- PdSc2Ge in P21/m: r2SCAN, from the Fermi surface mean plasma frequency 1.77 eV
- MoO2F in P4/mmm: r2SCAN+rVV10, from the Fermi surface mean plasma frequency 4.49 eV
- GaRh4Ge3 in R3: r2SCAN+rVV10, from the Fermi surface mean plasma frequency 2.99 eV